First-principles data

crystal	space group	theory	result
Ga₂GeSe	I-42d	the study of doping limits (r²SCAN+rVV10, against HSE06's band edges)	n-type doping limit below the conduction band minimum 0.22 eV; Fermi-level limit for hole doping, measured upward from the top of the valence band 0.13 eV
Ta2GaB	P63/mmc	DFT (r2SCAN)	interband ε2 averaged over 800–2500 nm 24